Simulation summary

Task: estimate the HSE06+SOC result for holes in TaSbF10 (P-1) (remark: The holes are so heavy that they may hop rather than move in bands, which the calculation assumes).
Answer: peak thermoelectric power factor per relaxation time at 300 K 4.6 ×10¹⁰ W/(m K² s), peak thermoelectric power factor per relaxation time at 600 K 6.0 ×10¹⁰ W/(m K² s) and peak thermoelectric power factor per relaxation time at 900 K 6.2 ×10¹⁰ W/(m K² s)

Task: estimate the r²SCAN+SOC result for holes in La6CrO12 (R-3) (remark: The undoped crystal's own electrons and holes change the coefficient by 10 μV/K or more up to 10¹⁹ per cm³ at 900 K, and the second set's often at heavier doping and lower temperature too. Those values hang on the gap, and on giving electrons and holes the same relaxation time. r2SCAN usually makes a gap too narrow. HSE06 gives these bands a gap of 2.03 eV; The holes are so heavy that they may hop rather than move in bands, which the calculation assumes).
Answer: peak thermoelectric power factor per relaxation time at 300 K 13 ×10¹⁰ W/(m K² s), peak thermoelectric power factor per relaxation time at 600 K 14 ×10¹⁰ W/(m K² s) and peak thermoelectric power factor per relaxation time at 900 K 14 ×10¹⁰ W/(m K² s)

Q: What does r²SCAN+SOC give for electrons in monoclinic GaAlO3 (C2/m)?
A: The peak thermoelectric power factor per relaxation time at 300 K is 2.4 ×10¹⁰ W/(m K² s), the peak thermoelectric power factor per relaxation time at 600 K is 6.7 ×10¹⁰ W/(m K² s) and the peak thermoelectric power factor per relaxation time at 900 K is 12 ×10¹⁰ W/(m K² s).

Task: estimate the r²SCAN+SOC result for electrons in AgCuCdSiSe4 (I-4) (remark: The undoped crystal's own electrons and holes change the coefficient by 10 μV/K or more up to 10¹⁸ per cm³ at 900 K, and the second set's often at heavier doping and lower temperature too. Those values hang on the gap, and on giving electrons and holes the same relaxation time. r2SCAN usually makes a gap too narrow. HSE06 gives these bands a gap of 1.32 eV).
Answer: peak thermoelectric power factor per relaxation time at 300 K 1.3 ×10¹⁰ W/(m K² s), peak thermoelectric power factor per relaxation time at 600 K 3.5 ×10¹⁰ W/(m K² s) and peak thermoelectric power factor per relaxation time at 900 K 6.7 ×10¹⁰ W/(m K² s)

Task: estimate the r²SCAN+SOC result for holes in ZnTe (F-43m).
Answer: peak thermoelectric power factor per relaxation time at 300 K 5.6 ×10¹⁰ W/(m K² s), peak thermoelectric power factor per relaxation time at 600 K 16 ×10¹⁰ W/(m K² s) and peak thermoelectric power factor per relaxation time at 900 K 32 ×10¹⁰ W/(m K² s)

Q: What does HSE06+SOC give for electrons in MgZnTe2 (Pmn21)?
A: The peak thermoelectric power factor per relaxation time at 300 K is 10 ×10¹⁰ W/(m K² s), the peak thermoelectric power factor per relaxation time at 600 K is 33 ×10¹⁰ W/(m K² s) and the peak thermoelectric power factor per relaxation time at 900 K is 59 ×10¹⁰ W/(m K² s).

Task: estimate the r²SCAN+SOC result for holes in C16H6O8Pb2 (C2/m).
Answer: peak thermoelectric power factor per relaxation time at 300 K 8.7 ×10¹⁰ W/(m K² s), peak thermoelectric power factor per relaxation time at 600 K 13 ×10¹⁰ W/(m K² s) and peak thermoelectric power factor per relaxation time at 900 K 14 ×10¹⁰ W/(m K² s)

Q: What does HSE06+SOC give for holes in HgZnTe2 (Pmn21)?
A: The peak thermoelectric power factor per relaxation time at 300 K is 3.4 ×10¹⁰ W/(m K² s), the peak thermoelectric power factor per relaxation time at 600 K is 11 ×10¹⁰ W/(m K² s) and the peak thermoelectric power factor per relaxation time at 900 K is 22 ×10¹⁰ W/(m K² s).